Simulation summary

Task: estimate the r2SCAN result for Ta₂VAu₂ (space group I4/mmm).
Answer: DOS at the Fermi level (SOC included) 0.73 per eV per atom

Q: What does r2SCAN give for Ni₃SnSe₂S₂ (space group C2)?
A: The DOS at the Fermi level (SOC included) is 0.35 per eV per atom.

Task: estimate the r2SCAN+rVV10 result for BaAu₂Sb₂ (space group P2₁/m).
Answer: DOS at the Fermi level (SOC included) 0.37 per eV per atom

Q: What does r2SCAN give for PdAu₆ (space group R3̄m)?
A: The DOS at the Fermi level (SOC included) is 0.30 per eV per atom.

Q: What does r2SCAN+rVV10 give for Ba2RuIrGe2 (space group P-4m2)?
A: The DOS at the Fermi level (SOC included) is 0.54 per eV per atom.

Q: What does r2SCAN give for Ni₉Ga₂Sn (space group P4/mmm)?
A: The DOS at the Fermi level (SOC included) is 0.59 per eV per atom.

Q: What does r2SCAN+rVV10 give for Ba₃Ca₂Bi₄ (space group C2/m)?
A: The DOS at the Fermi level (SOC included) is 0.27 per eV per atom.

Q: What does r2SCAN give for Mn5Rh6Sb (space group Immm)?
A: The DOS at the Fermi level (SOC included) is 0.49 per eV per atom.